Simulation summary

With r2SCAN meta-GGA, we obtain for CaC2-type ytterbium dicarbide a density of 7.81 g/cm³, a cohesive energy of 6.04 eV/atom and a states at Fermi level of 1.06 per eV per atom. Measurements on it find a density of 8.097 g/cm³ (X-ray).

With PET-OMAD-S (machine-learned potential), we obtain for CaCd2P2 (space group P-3m1) a mean lattice thermal conductivity at 300 K of 3.032 W/(m K), a lattice thermal conductivity across the c axis at 300 K of 3.265 W/(m K), a lattice thermal conductivity along the c axis at 300 K of 2.565 W/(m K) and a mean lattice thermal conductivity at 300 K with a single isotope of each element of 3.071 W/(m K).

With r2SCAN meta-GGA, we obtain for O3-NaCoO2 (space group R-3m) (+0.5% biaxial strain in the (0001) plane) a calculated smallest direct gap of 1.801 eV.

Calculations on CuITeZn (space group I212121) with HSE06 hybrid DFT yield a calculated band gap of 2.14 eV.

With r2SCAN meta-GGA, we obtain for Ge4In3Sr4 (space group C2/m) a share of sunlight that a flat surface absorbs of 48 %, a plasmonic quality −ε1/ε2 at 300 nm of 0.54, a reflectance at 300 nm of 54 %, a transmittance of daylight through a film 10 nm thick of 24 % and a contrast of the reflectance between polarisations at 300 nm of 7 points.

Calculations on AgNbO3 (silver metaniobate) (space group R-3) with r2SCAN+rVV10 yield a density of 6.22 g/cm³, an energy above competing phases of 12 meV/atom and a cohesive energy of 5.81 eV/atom. As measured, AgNbO3 (phase not stated) has a density of 6.8 g/cm³ (theoretical (X-ray) density).

Calculations on LiPt (space group P-6m2) with DFT (PBEsol) (remark: doubtful) yield a density of states within about 0.2 eV of the Fermi level of 0.297 states/eV per atom.

With r2SCAN meta-GGA, we obtain for C2MoNbTi (space group R3m) a lowest optical phonon at the zone centre (negative if imaginary) of 146.0 cm⁻¹.

Calculations on AgS3Ta (space group Cmcm) with vdW-DF3-opt2 yield a density of 6.95 g/cm³, an energy above competing phases of -24 meV/atom and a states at Fermi level of 0.04 per eV per atom. Experimentally, AgS3Ta (phase not stated) has a density of 6.82 g/cm³ (orthorhombic, layered).

With MACE-MPA-0 (machine-learned potential), we obtain for CuInPt2 (space group P4/mmm) (keeping the Pt2CuAl lattice) a lowest optical phonon at the zone centre (negative if imaginary) of 99.83 cm⁻¹.

Calculations on CuLi3Mg3 (space group R3m) with r2SCAN meta-GGA yield a formation energy of 0.01 eV per atom.

With DFT (PBEsol), we obtain for Ca3N4SrZn2 (space group Amm2) a transverse speed of sound in a polycrystal of 3.314 km/s and an elastic Debye temperature of 431.4 K.

With HSE06 hybrid DFT, we obtain for CsAsTeO6 (space group P312) a bulk modulus in HSE06 of 63 GPa, a shear modulus in HSE06 of 30 GPa and a Young's modulus in HSE06 of 77 GPa.

Calculations on SnSi10N12 (space group I-43m) with r2SCAN meta-GGA yield a formation energy of -1.09 eV per atom.

With r2SCAN meta-GGA, we obtain for Al2B2KNaO7 (space group C2) an electronic permittivity of 2.33, a lowest optical vibration of 50 cm⁻¹, a highest vibration at Γ, with the longitudinal shift of 1414 cm⁻¹ and a polar coupling factor 1/ε∞ − 1/ε0 of 0.281.

Calculations on CrO2Rb (space group R-3m) with r2SCAN+U yield a formation energy of -2.01 eV per atom.